Calculated properties

| Crystal | Space group | Theory | Result |
|---|---|---|---|
| Pd2GeSi | Pmn21 | GGA-PBE | cell volume V 126.5 Å³; number of atoms in the cell 8; volume per atom 15.81 Å³ |
| Y2ScAlS6 | R3 | MACE-MPA-0+D3(BJ) (machine-learned potential) | cell volume V (hexagonal axes) 634.1 Å³; number of formula units Z 3 |
| Cs6Fe2O5 | Cm | r2SCAN+rVV10 | cell volume V 649.7 Å³; number of atoms in the cell 26 |
| Te6ICl2 | Cm | r2SCAN+rVV10 | cell volume V (36 atoms) 1210 Å³ |
| LiZrNbAg | Pmm2 | r²SCAN | cell volume V (Z = 2) 144.7 Å³ |
| super-tetragonal BFO | - | rev-vdW-DF2 | cell volume V 65.54 Å³; number of atoms in the cell 5; volume per atom 13.11 Å³ |
| Ac2NiVO6 | R-3 | r2SCAN+U | cell volume V (hexagonal axes, 30 atoms) 372.6 Å³; volume per atom 12.42 Å³ |
| Mg2CdHgSe4 | P3m1 | HSE | cell volume V 222.6 Å³; number of formula units Z 1; volume per atom 27.82 Å³ |
| Pb2BiI | R-3m | r²SCAN | cell volume V (hexagonal axes) 451.6 Å³; number of atoms in the cell 12 |
| VWP2 | P-3m1 | GGA-PBEsol | cell volume V (Z = 1) 54.09 Å³ |
| Y2Si2O7 | P21/m | r2SCAN+D3(BJ) | cell volume V (Z = 2) 279.8 Å³ |
| Tl3IBr2 | P-3m1 | r2SCAN+rVV10 | cell volume V (6 atoms) 227.0 Å³ |
| Li2BeSi | Imm2 | GGA-PBEsol | cell volume V 94.24 Å³; number of atoms in the cell 8 |
| FeMoO4 | P-43m | HSE | cell volume V (Z = 1) 80.94 Å³ |
| CuAl2Se4 | I-42m | r²SCAN | cell volume V (14 atoms) 327.3 Å³ |
| Fr2PdF4 | P4/mmm | r²SCAN | cell volume V (Z = 1) 183.4 Å³ |
| Ge2SeS | Pmc21 | rev-vdW-DF2 | cell volume V 181.1 Å³; number of formula units Z 2 |
| RbNaCaLu4O8 | P2/c | r²SCAN | cell volume V (Z = 2) 473.4 Å³ |
| Zr2CuSi | Pnma | r²SCAN | cell volume V (32 atoms) 562.9 Å³ |
| AlBP2 | Pmm2 | rev-vdW-DF2 | cell volume V 312.7 Å³; number of formula units Z 4 |
| Ga4P3As | Amm2 | GFN1-xTB (tight binding) | cell volume V 365.3 Å³; number of formula units Z 2 |
| Pd5Cu2 | C2/m | GGA-PBE | cell volume V (Z = 2) 202.4 Å³ |
| A15 V3Si | Pm-3n | r2SCAN+SOC | cell volume V 102.4 Å³; number of formula units Z 2 |
| lutetium oxide fluoride | Pnma | LDA | cell volume V (Z = 4) 147.1 Å³ |
| Ti2V3 | Fmmm | r²SCAN | cell volume V (20 atoms) 295.7 Å³ |
| HfTa2Mn3 | P4/mmm | r²SCAN | cell volume V 87.35 Å³; number of formula units Z 1 |
| B2 ZrRu | - | GGA-PBE | cell volume V 34.97 Å³; number of atoms in the cell 2 |
| Co3NiPt5 | C2 | r²SCAN | cell volume V (18 atoms) 244.4 Å³; volume per atom 13.58 Å³ |
| MgGa2SnN4 | I-42m | rev-vdW-DF2 | cell volume V (Z = 2) 205.0 Å³ |
| MnFe2Ge3 | Cmmm | PET-OMat-S (machine-learned potential) | cell volume V 176.3 Å³; number of atoms in the cell 12 |
| Ce3CdAlS7 | P63 | r²SCAN | cell volume V 553.2 Å³; number of formula units Z 2 |
| molybdenum | Im-3m | MACE-MPA-0 (machine-learned potential) | cell volume V 31.29 Å³; number of atoms in the cell 2 |